Calculated properties

MgCu2-type Al₂Sr
functional: r2SCAN
unit cell volume (Z = 8): 563.5 Å³

rock-salt BaS in Fm3̄m, No. 225
functional: PBE
unit cell volume: 265.7 Å³
number of formula units Z: 4

tetragonal ThAsH in P4/nmm, No. 129
functional: PBE
cell volume: 110.3 Å³
number of formula units Z: 2

BaZnF4 in Cmc21
functional: r2SCAN
unit-cell volume: 355.7 Å³
number of atoms in the cell: 24

hexagonal LiNaO₂ in P6̄m2, No. 187
functional: PBEsol
volume of the conventional unit cell: 44.18 Å³
number of atoms in the cell: 4
volume per atom: 11.04 Å³

tetragonal ZnFe₂MoN in P4/mmm, No. 123
functional: r2SCAN
conventional cell volume (5 atoms): 59.55 Å³
volume per atom: 11.91 Å³

rhombohedral WSSe in R3m, No. 160
functional: PBE+D3(BJ)
cell volume V (hexagonal axes, Z = 3): 166.5 Å³
volume per atom: 18.50 Å³

orthorhombic Cu₆NiCo in Cmmm, No. 65
functional: r2SCAN
unit-cell volume: 180.5 Å³
number of formula units Z: 2

La3B2C2N2 in C2/m
functional: AM05
cell volume: 277.2 Å³
number of atoms in the cell: 18

rhombohedral AlZn₃Sc₄ in R3̄m, No. 166
functional: r2SCAN
unit-cell volume (hexagonal axes): 448.8 Å³
number of formula units Z: 3
volume per atom: 18.70 Å³

orthorhombic CdMgSe₂ in Pna2₁, No. 33
functional: r2SCAN
volume of the conventional unit cell (16 atoms): 440.5 Å³

orthorhombic MoWNb₂Si₈ in Cmm2, No. 35
functional: r2SCAN
cell volume V: 335.9 Å³
number of atoms in the cell: 24